Simulation summary

crystal; space group; functional; result
hexagonal TaFe2Be3 intermetallic; P6/mmm, No. 191; PBEsol; "unit cell volume 61.86 Å³; number of formula units Z 1; volume per atom 10.31 Å³"
rhombohedral MgYCu3Ag intermetallic; R3m, No. 160; r2SCAN+SOC; unit cell volume (hexagonal axes, 18 atoms) 297.5 Å³